{"formula": "a-Dy₂Zn₂O₅/GaN interface", "xc": "r2SCAN with hybrid band edges", "remark": "a learned potential made the glass; 4f levels left out", "valence band offset (GaN relative to Dy₂Zn₂O₅) [eV]": 1.002}
{"formula": "HgCd₂PuO₆", "sg": "P1", "xc": "r2SCAN+U", "theoretical direct gap Eg^dir [eV]": 1.34, "theoretical band gap with SOC [eV]": 1.19}
{"formula": "KNaNpBr₆", "sg": "P3̄1c", "xc": "r2SCAN+U", "theoretical direct gap Eg^dir [eV]": 2.07, "theoretical band gap with SOC [eV]": 1.95}
{"formula": "InAl3P2SbAs", "sg": "Amm2", "xc": "MS0", "electron effective mass m* [m_0]": 0.30}
{"formula": "B2 IrAl", "sg": "Pm3̄m", "case": "+0.75% equibiaxial strain in (110)", "xc": "MACE-MPA-0 (machine-learned potential)", "lowest ω_opt(Γ) (< 0 if imaginary) [cm^-1]": 236.9}
{"formula": "Rb₂TlSb₂", "sg": "C2/m", "xc": "r2SCAN+rVV10", "interband contribution to ε2 at 3 eV": 11, "interband contribution to ε2 at 5 eV": 5.1}
{"formula": "Pd2Ge on Si(001)", "xc": "r2SCAN with HSE06 band edges", "Ec − EF at the interface [eV]": 0.55, "EF − Ev at the interface [eV]": 0.57}
{"formula": "F-43m BAs(111)B on P63mc ZnO(0001)A", "xc": "r2SCAN+rVV10", "ideal work of separation [J/m^2]": 3.64, "minimum distance across the interface d_min [angstrom]": 1.41}
{"formula": "SrCa₂VF₈", "sg": "P2/m", "xc": "r2SCAN+U", "mean atomic volume [Å³/atom]": 13.7}
{"formula": "La₅AsSe₄", "sg": "I4/mmm", "xc": "HSE", "theoretical E_gap [eV]": 0.00}
{"formula": "RaBeCl₄", "sg": "Pnna", "xc": "r2SCAN+rVV10", "radium electric field gradient (Vzz) [×10²¹ V/m²]": 9.36, "asymmetry parameter η of the Ra EFG tensor": 0.16, "beryllium electric field gradient (Vzz) [×10²¹ V/m²]": -0.027, "asymmetry parameter η of the Be EFG tensor": 0.01, "Be quadrupolar coupling magnitude [MHz]": 0.034, "highest Be NQR frequency [MHz]": 0.017}
{"formula": "Ba₂GaNbO₆", "sg": "Fm3̄m", "xc": "r²SCAN", "mean atomic volume [Å³/atom]": 13.1}
{"formula": "NaAgCd₂Cl₆", "sg": "C2/c", "xc": "r2SCAN+rVV10", "nearest-neighbour bond length d(Cd–Cl) [angstrom]": 2.43, "nearest-neighbour bond length d(Ag–Cl) [angstrom]": 2.67, "nearest-neighbour bond length d(Na–Cl) [angstrom]": 2.75}
{"formula": "AgCl2F2", "sg": "P4/mbm", "xc": "HSE", "maximum absolute local magnetic moment on Ag (atomic-sphere integration) [μ_B]": 0.55}
{"formula": "TiNb₁₄Mo", "sg": "Cmmm", "xc": "r²SCAN", "volume dependence of the magnetic moment, ∂ln m/∂ln V": 8.56}
{"formula": "TiAt₂O₇", "sg": "Cmcm", "xc": "r²SCAN", "hull distance [meV atom⁻¹]": 1, "crystallographic density Dx [g/cm³]": 6.65, "formation energy E_f calculated with spin–orbit coupling (SOC) [eV atom⁻¹]": -1.110}
{"formula": "KPSe₂S", "sg": "Immm", "xc": "r2SCAN+rVV10", "energy offset between the first and second valence bands [eV]": 0.20}
{"formula": "Ba₄B₂ON₄", "sg": "Cmce", "case": "point defect F_O, under the most favorable growth conditions for the defect", "xc": "r2SCAN with HSE06 band edges", "remark": "further charges may be stable", "formation energy with the Fermi level at midgap [eV]": -0.45}
{"formula": "VNi₃ contact to Ge(100)", "xc": "r²SCAN", "specific interface energy γi [J/m^2]": 0.57}
{"formula": "LaAuInGa₂", "sg": "Imm2", "xc": "GGA-PBEsol", "theoretical E_gap [eV]": 0.00}
{"formula": "L12 ScRh₃(100) grown on cubic C(100)", "xc": "r2SCAN+rVV10", "minimum distance across the interface d_min [angstrom]": 2.02}
{"formula": "MnSb₄Se₇", "sg": "C2/m", "xc": "r2SCAN+rVV10", "E_form [eV atom⁻¹]": -0.38}
{"formula": "Sc₃MoO₆", "sg": "R3̄", "xc": "r2SCAN+U", "in-plane (ab) electron effective mass [m_0]": 2.9, "c-axis electron effective mass [m_0]": 2.1}
{"formula": "LiTlCuInS₄", "sg": "I4̄", "xc": "an optimally tuned hybrid with spin-orbit coupling", "theoretical E_gap [eV]": 1.37}